| crystal | symmetry | method | net moment [μB/formula unit] |
|---|---|---|---|
| YbFe4Ge2 | #136 | HSE06 | 10.79 |
| ScCrO4 | #70 | r²SCAN+U | 1.00 |